Compound	Symmetry	Case	Method	Result
orthorhombic Al1 B1 Cs2 S4	Fddd, orthorhombic	-	r2SCAN+rVV10	enthalpy of formation -1.3 eV per atom
B1 ZrN	-	ε_[110] = +1.5%, uniaxial	PET-OMAD-S (machine-learned potential)	strain energy 2.303 meV per atom; uniaxial stress (tension positive) 4.179 GPa
hexagonal Hf1 Ir2	P63/mmc, hexagonal	-	DFT-r2SCAN	volume 17 Å^3/atom
triclinic Li5 Mo3 O10 V2	P1, triclinic	-	r2SCAN+U+rVV10	maximum local magnetic moment 1.62 Bohr magnetons; spontaneous magnetization 0.00 T; energy of the lowest non-ferromagnetic order relative to the ferromagnetic state -161 meV per magnetic atom